First-principles data

PbLiCl3 [Cmcm, no. 63], light: lamp, lifetime: 1, gap: HSE06, bands: semilocal; a photovoltaic cell's simulation (drift-diffusion, with HSE06's gap and AMSET on r2SCAN's bands); photovoltaic efficiency η under lamplight: 0 %